## Cu3CdZn2O6 (P3m1)
TASK results
remark: another spin order may be lower
net moment per formula unit: 2.99 μB

## GdInN2 (R-3m)
GGA-PBE results
remark: another spin order may be lower
net moment per formula unit: 7.0 μB

## NaFeO2 (P41212)
GGA-PBE results
net moment per formula unit: 0.00 μB

## Pd5Pt4Bi (I4/mmm)
r²SCAN results
remark: the magnetic order is undecided
net moment per formula unit: 1.18 μB

## Cd4BeS5 (I-4)
HSE06 results
net moment per formula unit: 0.00 μB

## BaAgP (P63/mmc)
HSEsol results
net moment per formula unit: 0.00 μB

## Sr4Fe3O10 (I4/mmm)
r²SCAN+U results
remark: the magnetic order is undecided
net moment per formula unit: 12.00 μB

## CoMnSe2 (Pc)
r²SCAN+rVV10 results
net moment per formula unit: 0.00 μB

## Mg3HfTi5O3N6 (C2/m)
r²SCAN results
net moment per formula unit: 0.00 μB

## Rb8EuTe5 (I-4)
GGA-PBE results
net moment per formula unit: 7.0 μB

## YBiTe (P4/nmm)
r²SCAN+rVV10 results
net moment per formula unit: 0.00 μB

## Mn3OF8 (P-1)
r²SCAN+U results
net moment per formula unit: 11.00 μB

## RbC3 (P-3m1)
r²SCAN results
net moment per formula unit: 0.00 μB

## Gd2Zn6Ge3 (P-62m)
r²SCAN results
net moment per formula unit: 0.00 μB

## W2NiPt3 (Pmma)
r²SCAN results
net moment per formula unit: 0.00 μB

## Ti2Nb2Mo2CoCu (P-4m2)
WC results
remark: another spin order may be lower
net moment per formula unit: 0.59 μB

## Cs3TeF8 (I-42m)
r²SCAN results
net moment per formula unit: 0.00 μB

## Zr6OsBi2 (P-6)
r²SCAN results
net moment per formula unit: 0.00 μB

## BaYNiSe3 (Cmcm)
r²SCAN+rVV10 results
net moment per formula unit: 0.00 μB

## Be11Al2Si11P24 (C2)
LAK results
net moment per formula unit: 0.00 μB

## CoMo3 (Immm)
GGA-PBE results
remark: not the ground state
net moment per formula unit: 0.00 μB

## KFe3Cl12 (R3c)
r²SCAN+U+rVV10 results
net moment per formula unit: 13.00 μB

## magnetite (Fe3O4) (Fd-3m)
r²SCAN results
net moment per formula unit: 4.01 μB

## FeCo6Si3 (P21/m)
r²SCAN results
net moment per formula unit: 10.05 μB

## L10 CoPd
r²SCAN results
net moment per formula unit: 2.4 μB

## RbClF (P4/mmm)
r²SCAN+rVV10 results
net moment per formula unit: 0.00 μB

## Ag4(AsO4)Cl (I-4)
r²SCAN+rVV10 results
net moment per formula unit: 0.00 μB

## TiCo2Si (Fm-3m)
OFR2 results
net moment per formula unit: 2.0 μB

## Ru3Pt3Ga (P3m1)
r²SCAN results
net moment per formula unit: 0.00 μB

## KTcO(PO4) (C2/c)
r²SCAN results
net moment per formula unit: 3.00 μB

## Eu2Cd2As3 (C2/m)
r²SCAN+rVV10 results
net moment per formula unit: 13.97 μB

## Pd2I5Br (P-1)
r²SCAN+rVV10 results
net moment per formula unit: 0.00 μB